Simulation summary

tetragonal YSc(AsO4)2 in I-4m2, #119; DFT-r2SCAN; powder d_eff: 1.04 pm/V; max. d_SHG (all polarizations parallel): 1.42 pm/V; Miller's rule coefficient Δ: 0.059 pm/V
tetragonal Ag2MgGeS4 in I-4, #82; DFT-r2SCAN; powder d_eff: 9.19 pm/V; max. d_SHG (all polarizations parallel): 12.6 pm/V; Miller's rule coefficient Δ: 0.087 pm/V
monoclinic BaAg2GeSeS3 in Cm, #8; DFT-r2SCAN; powder d_eff: 8.32 pm/V; max. d_SHG (all polarizations parallel): 13.1 pm/V; Miller's rule coefficient Δ: 0.054 pm/V
monoclinic SrBiO2(NO3) in Cm, #8; DFT-r2SCAN; powder d_eff: 2.99 pm/V; max. d_SHG (all polarizations parallel): 4.51 pm/V; Miller's rule coefficient Δ: 0.208 pm/V
tetragonal ZnInAlS4 in I-4, #82; DFT-r2SCAN; powder d_eff: 9.35 pm/V; max. d_SHG (all polarizations parallel): 12.8 pm/V; Miller's rule coefficient Δ: 0.134 pm/V
monoclinic Zr2TiSnO8 in P2, #3; DFT-r2SCAN; powder d_eff: 2.26 pm/V; max. d_SHG (all polarizations parallel): 3.64 pm/V; Miller's rule coefficient Δ: 0.037 pm/V
Cu2WTe4 in I-42m; DFT-r2SCAN; powder d_eff: 113 pm/V; max. d_SHG (all polarizations parallel): 154 pm/V; Miller's rule coefficient Δ: 0.129 pm/V
trigonal La3PtGa5O14 in P321, #150; DFT-r2SCAN; powder d_eff: 1.94 pm/V; max. d_SHG (all polarizations parallel): 2.81 pm/V; Miller's rule coefficient Δ: 0.065 pm/V
orthorhombic Ba2YScO5 in Cmc2_1, #36; DFT-r2SCAN; powder d_eff: 1.87 pm/V; max. d_SHG (all polarizations parallel): 3.09 pm/V; Miller's rule coefficient Δ: 0.073 pm/V
monoclinic LuY3O6 in C2, #5; DFT-r2SCAN; powder d_eff: 0.14 pm/V; max. d_SHG (all polarizations parallel): 0.20 pm/V; Miller's rule coefficient Δ: 0.006 pm/V
NbOBr3 in P-421m; DFT-r2SCAN; powder d_eff: 0.17 pm/V; max. d_SHG (all polarizations parallel): 0.23 pm/V; Miller's rule coefficient Δ: 0.004 pm/V
monoclinic ordered AuInSe1.5S0.5 in C2, #5; DFT-r2SCAN; powder d_eff: 40.8 pm/V; max. d_SHG (all polarizations parallel): 67.3 pm/V; Miller's rule coefficient Δ: 0.121 pm/V
wurtzstannite Cu2CdGeS4; DFT-r2SCAN; powder d_eff: 15.7 pm/V; max. d_SHG (all polarizations parallel): 33.7 pm/V; Miller's rule coefficient Δ: 0.050 pm/V
LiAlSi in F-43m; DFT-r2SCAN; powder d_eff: 53.9 pm/V; max. d_SHG (all polarizations parallel): 73.7 pm/V; index of refraction (n): 3.639; Miller's rule coefficient Δ: 0.029 pm/V
monoclinic K3VO(CO3)(O2)2 in Cm, #8; DFT-r2SCAN; powder d_eff: 2.19 pm/V; max. d_SHG (all polarizations parallel): 4.86 pm/V; Miller's rule coefficient Δ: 0.588 pm/V
tetragonal MgBeSi2As4 in I-4, #82; DFT-r2SCAN; powder d_eff: 41.4 pm/V; max. d_SHG (all polarizations parallel): 56.6 pm/V; Miller's rule coefficient Δ: 0.070 pm/V
tetragonal ordered Hg0.25Cd0.75Te in P-4m2, #115; DFT-r2SCAN; powder d_eff: 117 pm/V; max. d_SHG (all polarizations parallel): 160 pm/V; Miller's rule coefficient Δ: 0.251 pm/V
orthorhombic Pb2Sb2O7 in Ima2, #46; DFT-r2SCAN; powder d_eff: 1.25 pm/V; max. d_SHG (all polarizations parallel): 1.71 pm/V; Miller's rule coefficient Δ: 0.020 pm/V
tetragonal ordered AlAs0.5P0.5 in I-42d, #122; DFT-r2SCAN; powder d_eff: 17.1 pm/V; max. d_SHG (all polarizations parallel): 23.3 pm/V; Miller's rule coefficient Δ: 0.055 pm/V
triclinic Ba(AsF6)2 in P1, #1; DFT-r2SCAN; powder d_eff: 0.25 pm/V; max. d_SHG (all polarizations parallel): 0.40 pm/V; Miller's rule coefficient Δ: 0.218 pm/V
3C-SiC; DFT-r2SCAN; powder d_eff: 8.00 pm/V; max. d_SHG (all polarizations parallel): 10.9 pm/V; index of refraction (n): 2.554; Miller's rule coefficient Δ: 0.048 pm/V; vs experiment: refractive index = 2.647 (β, at 589 nm)
triclinic BaGa2SiSe6 in P1, #1; DFT-r2SCAN; powder d_eff: 20.9 pm/V; max. d_SHG (all polarizations parallel): 31.9 pm/V; Miller's rule coefficient Δ: 0.146 pm/V
monoclinic ordered K0.5Li0.5NH2SO3 in P2_1, #4; DFT-r2SCAN; powder d_eff: 0.18 pm/V; max. d_SHG (all polarizations parallel): 0.24 pm/V; Miller's rule coefficient Δ: 0.093 pm/V
tetragonal CaLa2Se4 in I-42d, #122; DFT-r2SCAN; powder d_eff: 6.23 pm/V; max. d_SHG (all polarizations parallel): 8.52 pm/V; Miller's rule coefficient Δ: 0.021 pm/V